Calculated properties

r²SCAN gives YIr2Al4 (Pnma) a principal EFG component Vzz at the Y site of 5.66 ×10²¹ V/m² and a (Vxx − Vyy)/Vzz at the Y site of 0.14.
r²SCAN gives ordered Sn0.5Ge0.5P (Ima2) a principal EFG component Vzz at the Sn site of -3.22 ×10²¹ V/m², a (Vxx − Vyy)/Vzz at the Sn site of 0.19, a principal EFG component Vzz at the Ge site of -3.46 ×10²¹ V/m², a (Vxx − Vyy)/Vzz at the Ge site of 0.15, an absolute value of the nuclear quadrupole coupling constant of germanium of 16.4 MHz and a max. NQR freq. (Ge) of 2.72 MHz.
r²SCAN gives SrSbO3 (P21/c) a principal EFG component Vzz at the Sr site of -5.01 ×10²¹ V/m², a (Vxx − Vyy)/Vzz at the Sr site of 0.21, an absolute value of the nuclear quadrupole coupling constant of strontium of 36.9 MHz and a max. NQR freq. (Sr) of 6.14 MHz.
r²SCAN gives CaPtZn2Ge (Imm2) a principal EFG component Vzz at the Ca site of 0.23 ×10²¹ V/m², a (Vxx − Vyy)/Vzz at the Ca site of 0.70, an absolute value of the nuclear quadrupole coupling constant of calcium of 0.228 MHz, a max. NQR freq. (Ca) of 0.046 MHz and a principal EFG component Vzz at the Ge site of 2.76 ×10²¹ V/m².
r²SCAN+rVV10 predicts that SrCa4Te5 (I4/mmm) has a principal EFG component Vzz at the Sr site of 1.77 ×10²¹ V/m², a (Vxx − Vyy)/Vzz at the Sr site of 0.00, an absolute value of the nuclear quadrupole coupling constant of strontium of 13.1 MHz and a max. NQR freq. (Sr) of 2.18 MHz.
r²SCAN predicts that RhAgZn4 (C2/m) has a principal EFG component Vzz at the Rh site of 3.43 ×10²¹ V/m², a (Vxx − Vyy)/Vzz at the Rh site of 0.27, a principal EFG component Vzz at the Ag site of -1.57 ×10²¹ V/m² and a (Vxx − Vyy)/Vzz at the Ag site of 0.44.
r²SCAN gives CaZr4Rh5 (P4/mmm) a principal EFG component Vzz at the Ca site of -2.98 ×10²¹ V/m², a (Vxx − Vyy)/Vzz at the Ca site of 0.00, an absolute value of the nuclear quadrupole coupling constant of calcium of 2.94 MHz and a max. NQR freq. (Ca) of 0.630 MHz.
r²SCAN gives Hf2Co3Al (P63/mmc) a principal EFG component Vzz at the Hf site of 9.35 ×10²¹ V/m², a (Vxx − Vyy)/Vzz at the Hf site of 0.03, an absolute value of the nuclear quadrupole coupling constant of hafnium of 762 MHz, a max. NQR freq. (Hf) of 163 MHz, a principal EFG component Vzz at the Co site of -2.78 ×10²¹ V/m² and a (Vxx − Vyy)/Vzz at the Co site of 0.45.
r²SCAN predicts that Cu2CdSiTe2S2 (Fmm2) has a principal EFG component Vzz at the Cu site of 1.68 ×10²¹ V/m², a (Vxx − Vyy)/Vzz at the Cu site of 0.47, an absolute value of the nuclear quadrupole coupling constant of copper of 8.93 MHz, a max. NQR freq. (Cu) of 4.62 MHz, a principal EFG component Vzz at the Cd site of 6.44 ×10²¹ V/m² and a (Vxx − Vyy)/Vzz at the Cd site of 0.82.
r²SCAN predicts that Hf5NbN6 (C2/m) has a principal EFG component Vzz at the Nb site of -0.95 ×10²¹ V/m², a (Vxx − Vyy)/Vzz at the Nb site of 0.27, an absolute value of the nuclear quadrupole coupling constant of niobium of 7.36 MHz and a max. NQR freq. (Nb) of 1.22 MHz.
r²SCAN gives ScRuCu2 (P4/mmm) a principal EFG component Vzz at the Sc site of 1.99 ×10²¹ V/m², a (Vxx − Vyy)/Vzz at the Sc site of 0.00, an absolute value of the nuclear quadrupole coupling constant of scandium of 10.6 MHz, a max. NQR freq. (Sc) of 2.26 MHz, a principal EFG component Vzz at the Ru site of -4.42 ×10²¹ V/m² and a (Vxx − Vyy)/Vzz at the Ru site of 0.00.
r²SCAN+U gives Ba2LaFe3O8 (P4/mmm) a principal EFG component Vzz at the Ba site of 4.62 ×10²¹ V/m², a (Vxx − Vyy)/Vzz at the Ba site of 0.00, an absolute value of the nuclear quadrupole coupling constant of barium of 26.4 MHz, a max. NQR freq. (Ba) of 13.2 MHz, a principal EFG component Vzz at the La site of -8.08 ×10²¹ V/m² and a (Vxx − Vyy)/Vzz at the La site of 0.00.
r²SCAN+rVV10 gives Sr2CaSnO (P4/mmm) a principal EFG component Vzz at the Sr site of -5.91 ×10²¹ V/m², a (Vxx − Vyy)/Vzz at the Sr site of 0.00, an absolute value of the nuclear quadrupole coupling constant of strontium of 43.6 MHz, a max. NQR freq. (Sr) of 7.27 MHz, a principal EFG component Vzz at the Ca site of -3.71 ×10²¹ V/m² and a (Vxx − Vyy)/Vzz at the Ca site of 0.00.
r²SCAN gives LaPd (Pnma) a principal EFG component Vzz at the La site of 8.24 ×10²¹ V/m², a (Vxx − Vyy)/Vzz at the La site of 0.25, an absolute value of the nuclear quadrupole coupling constant of lanthanum of 41.0 MHz, a max. NQR freq. (La) of 8.74 MHz, a principal EFG component Vzz at the Pd site of -6.14 ×10²¹ V/m² and a (Vxx − Vyy)/Vzz at the Pd site of 0.53.
r²SCAN predicts that CsTlTcF6 (P42nm) has a principal EFG component Vzz at the Cs site of 5.33 ×10²¹ V/m², a (Vxx − Vyy)/Vzz at the Cs site of 0.42, an absolute value of the nuclear quadrupole coupling constant of cesium of 0.442 MHz, a max. NQR freq. (Cs) of 0.093 MHz, a principal EFG component Vzz at the Tl site of 3.43 ×10²¹ V/m² and a (Vxx − Vyy)/Vzz at the Tl site of 0.98.
r²SCAN gives Ca2Ag3Au4 (Fmmm) a principal EFG component Vzz at the Ca site of 1.09 ×10²¹ V/m², a (Vxx − Vyy)/Vzz at the Ca site of 0.18, an absolute value of the nuclear quadrupole coupling constant of calcium of 1.08 MHz and a max. NQR freq. (Ca) of 0.231 MHz.
r²SCAN+rVV10 predicts that Ag2MgSnTe4 (I-42m) has a principal EFG component Vzz at the Sn site of 1.18 ×10²¹ V/m², a (Vxx − Vyy)/Vzz at the Sn site of 0.00, a principal EFG component Vzz at the Te site of 44.9 ×10²¹ V/m² and a (Vxx − Vyy)/Vzz at the Te site of 0.10.
r²SCAN predicts that Cs2KAm2Si4O14 (Cmmm) has a principal EFG component Vzz at the Cs site of -4.81 ×10²¹ V/m², a (Vxx − Vyy)/Vzz at the Cs site of 0.14, an absolute value of the nuclear quadrupole coupling constant of cesium of 0.399 MHz, a max. NQR freq. (Cs) of 0.085 MHz, a principal EFG component Vzz at the K site of 1.08 ×10²¹ V/m² and a (Vxx − Vyy)/Vzz at the K site of 0.85.
r²SCAN+U gives Ba2Sr2Fe4O11 (Cmmm) a principal EFG component Vzz at the Ba site of -4.93 ×10²¹ V/m², a (Vxx − Vyy)/Vzz at the Ba site of 0.85, an absolute value of the nuclear quadrupole coupling constant of barium of 28.1 MHz, a max. NQR freq. (Ba) of 15.7 MHz, a principal EFG component Vzz at the Sr site of -2.86 ×10²¹ V/m² and a (Vxx − Vyy)/Vzz at the Sr site of 0.20.
r²SCAN gives SrIn4 (Cmcm) a principal EFG component Vzz at the Sr site of 1.16 ×10²¹ V/m², a (Vxx − Vyy)/Vzz at the Sr site of 0.10, an absolute value of the nuclear quadrupole coupling constant of strontium of 8.54 MHz and a max. NQR freq. (Sr) of 1.42 MHz.
r²SCAN predicts that Hf2RuGa3 (P63/mmc) has a principal EFG component Vzz at the Hf site of 7.07 ×10²¹ V/m², a (Vxx − Vyy)/Vzz at the Hf site of 0.00, an absolute value of the nuclear quadrupole coupling constant of hafnium of 576 MHz, a max. NQR freq. (Hf) of 123 MHz, a principal EFG component Vzz at the Ru site of 4.68 ×10²¹ V/m² and a (Vxx − Vyy)/Vzz at the Ru site of 0.00.
r²SCAN+U predicts that MnAm(SeO3)2Cl (P-1) has a principal EFG component Vzz at the Mn site of 4.12 ×10²¹ V/m², a (Vxx − Vyy)/Vzz at the Mn site of 0.84, an absolute value of the nuclear quadrupole coupling constant of manganese of 32.9 MHz, a max. NQR freq. (Mn) of 8.93 MHz, a principal EFG component Vzz at the Cl site of -1.95 ×10²¹ V/m² and a (Vxx − Vyy)/Vzz at the Cl site of 0.98.
r²SCAN+rVV10 gives Rb5AtCl4 (C2/m) a principal EFG component Vzz at the At site of 9.70 ×10²¹ V/m² and a (Vxx − Vyy)/Vzz at the At site of 0.70.
r²SCAN gives Mn4SiSb2 (I4/mcm) a principal EFG component Vzz at the Mn site of -1.86 ×10²¹ V/m², a (Vxx − Vyy)/Vzz at the Mn site of 0.26, an absolute value of the nuclear quadrupole coupling constant of manganese of 14.8 MHz, a max. NQR freq. (Mn) of 4.39 MHz, a principal EFG component Vzz at the Si site of 3.45 ×10²¹ V/m² and a (Vxx − Vyy)/Vzz at the Si site of 0.00.